First-principles data

Calculations on Li5AmO6 (C2/m) with r2SCAN yield a unit cell volume (24 atoms) of 224.6 Å³. Calculations on zinc metatitanate (ZnTiO3) (C2/m, monoclinic) with MACE-MPA-0+D3(BJ) (machine-learned potential) yield a volume of the conventional unit cell (20 atoms) of 228.3 Å³ and a volume per atom of 11.42 Å³. Calculations on PtAg5 (P-62m) with EAM (force field) yield a unit-cell volume (6 atoms) of 98.01 Å³. Calculations on KRuIrO6 (P312, trigonal) with r2SCAN yield a volume of the conventional unit cell (Z = 1) of 137.0 Å³ and a volume per atom of 15.22 Å³. With MS-PBEl, we obtain for Mg4As2O (I4/mmm, tetragonal) a unit cell volume (Z = 2) of 235.5 Å³ and a volume per atom of 16.82 Å³. Calculations on chromium vanadate (CrVO4) (C2/m, monoclinic) with r2SCAN+U yield a unit cell volume of 271.7 Å³ and a number of atoms in the cell of 24. Calculations on CsNaNiP2 (Cmcm, orthorhombic) with r2SCAN yield a unit-cell volume (Z = 4) of 478.0 Å³. Calculations on Bi3SbS4F4 (Pm, monoclinic) with LDA yield a cell volume V (12 atoms) of 213.4 Å³. With MACE-MPA-0 (machine-learned potential), we obtain for Mg2Ni (I4/mcm, tetragonal) a cell volume V (Z = 4) of 208.2 Å³. With PET-OMat-S (machine-learned potential), we obtain for WNb2CN2 (Amm2, orthorhombic) a unit cell volume (Z = 2) of 131.5 Å³. Calculations on V2O3F (Imma) with HSE06+D3 yield a unit-cell volume of 248.9 Å³, a number of atoms in the cell of 24 and a volume per atom of 10.37 Å³. With PET-MAD-S 1.6 (machine-learned potential), we obtain for Ba2SrMg (P4/mmm, tetragonal) a volume of the conventional unit cell (4 atoms) of 206.9 Å³. With HSE06, we obtain for SrHOBr (C2/m, monoclinic) a conventional cell volume of 338.6 Å³ and a number of formula units Z of 4. With revPBE, we obtain for romarchite (tin monoxide) a unit cell volume of 81.92 Å³, a number of formula units Z of 2 and a volume per atom of 20.48 Å³. Calculations on mercuric iodide (HgI2) (Pnma, orthorhombic) with HSE06+D3 yield a volume of the unit cell of 467.2 Å³ and a number of formula units Z of 4. Calculations on Ga4Se3S (P3m1) with PET-OMat-S+D3(BJ) (machine-learned potential) yield a unit cell volume (8 atoms) of 189.7 Å³. With r2SCAN, we obtain for NbWSi4 (Amm2, orthorhombic) a unit cell volume (Z = 2) of 171.0 Å³ and a volume per atom of 14.25 Å³. With HSE06, we obtain for YAG (YAG) a volume of the conventional unit cell (160 atoms) of 1726 Å³. Calculations on Fe3Ni5 (P4/mmm) with PBEsol yield a unit cell volume of 85.19 Å³ and a number of atoms in the cell of 8. Calculations on CsPdH4 (P4/mmm, tetragonal) with r2SCAN+rVV10 yield a cell volume V (6 atoms) of 76.80 Å³. Calculations on FeAlSi (I4mm) with r2SCAN yield a conventional cell volume of 72.42 Å³ and a number of formula units Z of 2. Calculations on defect chalcopyrite HgAl2Te4 with PBEsol yield a unit-cell volume of 443.5 Å³ and a number of formula units Z of 2. Calculations on NbRu3B (Pm-3m, cubic) with PBE yield a unit-cell volume (Z = 1) of 67.40 Å³. Calculations on MnFeRu2 (Imm2, orthorhombic) with r2SCAN yield a cell volume of 105.3 Å³ and a number of atoms in the cell of 8.